Calculated properties

r²SCAN+SOC predicts that YTaIr2Sb2 (Pmn21) has a magnitude of the valence-band spin splitting of 9 meV, a valence-band spin-splitting coefficient α of 0.15 eV Å, a conduction band spin-splitting energy of 170 meV and a k-linear conduction-band spin-splitting coefficient of 1.2 eV Å.
DFT (PBEsol) predicts that Pb5SnS4Se2 (P-3m1) (+2.4% biaxial strain in the (11-20) plane, other dimensions held) has a lowest zone-centre optic mode frequency (negative when imaginary) of -53.97 cm^-1.
DFT (PBEsol) predicts that a (010)-oriented AuScBaSe$_{3}$ surface (P2$_{1}$/m) (4.1-Å-thick slab) has a γ$_{surf}$ of 0.43 J/m².
DD-RSH-CAM gives C$_{9}$H$_{9}$NO$_{2}$ (P$\bar{1}$) ((001) biaxial strain, ε$_{∥}$ = +2.4%, ε$_{⊥}$ = 0) a theoretical E$_{g}$^dir of 5.851 eV.
r²SCAN+rVV10 predicts that In$_{3}$Sb (Pmmm) has a shortest In–Sb bond length of 3.25 angstrom and a smallest indium–indium separation d$_{min}$ of 3.31 angstrom.
r2SCAN meta-GGA gives PtRhBa$_{2}$ (Amm2) an average Ba Bader charge of 1.16 e, an average Rh Bader charge of -1.01 e and an average Pt Bader charge of -1.31 e.
r²SCAN+rVV10 predicts that Cr$_{2}$PtO$_{8}$ (C2/m) has a V$_{zz}$(Cr) of 2.61 ×10²¹ V/m², an EFG asymmetry parameter η at the Cr site of 0.39, a Cr quadrupolar coupling magnitude of 9.48 MHz and a highest zero-field quadrupole resonance frequency of the Cr nuclei of 4.86 MHz.
r²SCAN+rVV10 gives Y$_{2}$CaTe$_{4}$ (Imma) (600 K) a κ$_{L}$ of 1.8 W m⁻¹ K⁻¹, a lattice contribution to thermal conductivity in the isotopically pure limit of 1.8 W m⁻¹ K⁻¹, a lattice thermal conductivity including grain-boundary scattering (100 nm grains) of 1.3 W m⁻¹ K⁻¹, a lattice contribution to the thermal diffusivity of 1.5 mm²/s, a constant-volume volumetric heat capacity ρc_v of 1.21 MJ/(m³ K) and a heat-capacity-weighted anharmonic linewidth-to-frequency ratio in percent of 2.8.
r²SCAN+U+rVV10 gives AuCoF$_{6}$ (P$\bar{1}$) a single-crystal elastic constant C24 of 6.1 GPa, a single-crystal elastic constant C25 of -11.3 GPa, a single-crystal elastic constant C26 of -2.6 GPa, a single-crystal elastic constant C34 of -12.9 GPa, a single-crystal elastic constant C35 of 14.1 GPa and a single-crystal elastic constant C36 of -8.6 GPa.
G0W0 with the Bethe-Salpeter equation (from r²SCAN) predicts that C$_{16}$H$_{20}$B$_{2}$N$_{2}$ (P2$_{1}$/c) (remark: estimated for the indirect exciton, with the direct one at 2.85 eV) has a theoretical optical gap E$_{opt}$ from G_0W_0 plus the Bethe-Salpeter equation of 2.74 eV.
r²SCAN shifted to the HSE06 gap predicts that Sc2Se2S (Immm) has a refractive index along the a axis at 589 nm of 3.30, a RI at 589 nm (along b) of 3.20 and a refractive index n$_{c}$ at 589 nm of 3.19.
DFT (PBEsol) predicts that Au$_{2}$Pt$_{3}$Cr$_{3}$ (Cmmm) (remark: not the ground state) has a formation energy from the elements of 0.07 eV atom⁻¹.
MACE-MPA-0 (machine-learned potential) gives Sn$_{2}$InAu (P4mm) a Hill-averaged shear modulus G$_{H}$ of 6.75 GPa, an E$_{Hill}$ of 19.41 GPa, a single-crystal elastic constant C11 of 64.47 GPa, a single-crystal elastic constant C12 of 43.73 GPa, a single-crystal elastic constant C13 of 49.26 GPa and a single-crystal elastic constant C33 of 59.92 GPa.
r²SCAN+rVV10 gives La$_{7}$SbO$_{12}$ (R$\bar{3}$) an atomic volume of 17.9 Å³/atom.
r2SCAN meta-GGA gives Ti3Rh2Pt (Cmmm) an occupation n_3d per Ti atom of 2.8, a centroid of the occupied Ti 3d PDOS (E$_{F}$ = 0) of -2.26 eV, an occupation n_4d per Rh atom of 8.3, a centroid of the occupied Rh 4d PDOS (E$_{F}$ = 0) of -3.15 eV, an occupation n_5d per Pt atom of 8.9 and a centroid of the occupied Pt 5d PDOS (E$_{F}$ = 0) of -4.31 eV.
PET-OMat-S (machine-learned potential) predicts that GaIn$_{3}$Sc$_{4}$Sr$_{4}$ (I4mm) (uniaxially strained by +1% along [110]) has a lowest zone-centre optic mode frequency (negative when imaginary) of 60.14 cm^-1.
HSE06+SOC predicts that the junction between Cd$_{0.5625}$Mg$_{0.4375}$S$_{0.0625}$Te$_{0.9375}$ and Hg$_{0.375}$Cd$_{0.625}$Te on a (001) CdTe substrate has a CBO (Hg$_{0.375}$Cd$_{0.625}$Te relative to Cd$_{0.5625}$Mg$_{0.4375}$S$_{0.0625}$Te$_{0.9375}$) of -0.788 eV, a VBO (Cd$_{0.5625}$Mg$_{0.4375}$S$_{0.0625}$Te$_{0.9375}$ relative to Hg$_{0.375}$Cd$_{0.625}$Te) of -0.448 eV, a theoretical band gap E$_{g}$ of Cd$_{0.5625}$Mg$_{0.4375}$S$_{0.0625}$Te$_{0.9375}$ of 1.84 eV and a theoretical band gap E$_{g}$ of Hg$_{0.375}$Cd$_{0.625}$Te of 0.603 eV.
r2SCAN meta-GGA predicts that Mo$_{2}$Cu$_{2}$O$_{5}$ (P2$_{1}$/c) has a mass density of 6.45 g/cm3, a formation energy ΔE$_{cp}$ relative to the most competing phases of 82 meV atom⁻¹, a cohesive energy of the solid of 5.26 eV atom⁻¹ and a N(E$_{F}$) of 0.20 per eV per atom.
vdW-DF3-opt2 predicts that the Au$_{\mathrm{Ag}}$ defect (site 4 of 5) in Al$_{7}$Ag$_{5}$ (Pm) (1 in every 10 substituted) (remark: doubtful: it includes the strain energy of another functional's geometry) has a substitution energy E$_{sub}$ of -0.58 eV.
HSE06+SOC gives In$_{4}$MgCaS$_{8}$ (R3m) an intrinsic Seebeck coefficient at 900 K of -765 μV/K.
r2SCAN meta-GGA gives a (110)-oriented BiSnCoLa$_{4}$ surface (Cmcm) (top layer half a layer of Co, then Sn) an electron work function of 3.37 eV.
r²SCAN+D3(BJ) gives a sheet of InGa3Se4 (Cm) (1 layer) a cleaving energy of 0.26 J/m².
Boltzmann equation in PET-OMat, on a structure that the potential relaxed and DFT didn't predicts that WMn$_{2}$ZnN$_{4}$ (I$\bar{4}$) (temperature: 300) (remark: without scattering by spins) has a direction-averaged lattice thermal conductivity at room temperature from the phonon BTE with a machine-learning interatomic potential of 11.36 W m⁻¹ K⁻¹, a lattice thermal conductivity along the most conductive direction at room temperature from the Boltzmann transport equation with a machine-learned potential of 11.42 W m⁻¹ K⁻¹, a κ$_{L}$ along the lowest-κ direction at room temperature (MLIP, BTE) of 11.24 W m⁻¹ K⁻¹, a κ$_{ph}$ anisotropy ratio (max/min, 300 K, MLFF + BTE) of 1.02, an average lattice thermal conductivity without isotope scattering at room temperature from the Boltzmann transport equation with a machine-learned interatomic potential of 11.51 W m⁻¹ K⁻¹ and a 300 K lattice thermal conductivity (LTC) along a from the Peierls–Boltzmann equation using a machine-learned potential of 11.42 W m⁻¹ K⁻¹.
HSE06 hybrid DFT predicts that LaNa3Te3 (R-3) has a theoretical band gap E$_{g}$ of 2.92 eV.
SevenNet-l3i5 (machine-learned potential) gives TiW2AlC2 (P63/mmc) (-1.5% biaxial strain in the (0001) plane) an atomic volume of 12.3 Å³/atom.
r2SCAN meta-GGA predicts that SnGa$_{3}$Pd$_{12}$ (P4/mmm) has a CIELAB lightness L* of 85, an a* (CIELAB colour) of 0.00, a yellowness (b*) of 2 and a CIELAB chroma C* of 2.
r²SCAN+rVV10 and HSE06 gives UCuKSe$_{3}$ (Cmcm) a static ε$_{r}$ of 11.2.
r2SCAN meta-GGA gives β-ZnP$_{2}$O$_{6}$ an upper bound on the polarization switching barrier of 119 meV atom⁻¹, an upper bound on the polar well depth of 33.2 meV atom⁻¹, an upper limit on the intrinsic ferroelectric switching field E$_{sw}$ of 191 MV/cm and a nonpolar reference energy per atom above the polar state of 33.2 meV atom⁻¹.
r2SCAN meta-GGA predicts that Ca3Cu4Sn4 (C2/m) has a real part of the dielectric constant at a wavelength of 633 nm of -4.2 and an ε″(633 nm) of 14.
DFT (PBEsol) gives BiCo$_{4}$In$_{4}$Sb$_{3}$ (P$\bar{4}$3m) a lowest zone-centre optic mode frequency (negative when imaginary) of 60.38 cm^-1.
PBE0 predicts that hafnon (HfSiO$_{4}$) has a theoretical band gap E$_{g}$ of 8.01 eV. In experiments on HfSiO4 (amorphous), the band gap is 6.0 eV.
r2SCAN meta-GGA gives InCuLa$_{2}$S$_{5}$ (Pnma) a phonon free energy at 50 K of 32 meV atom⁻¹, a phonon free energy at 100 K of 28 meV atom⁻¹, a phonon free energy at 200 K of 9 meV atom⁻¹, a phonon free energy at 298 K of -20 meV atom⁻¹, a phonon free energy at 600 K of -154 meV atom⁻¹ and a phonon free energy at 1000 K of -389 meV atom⁻¹.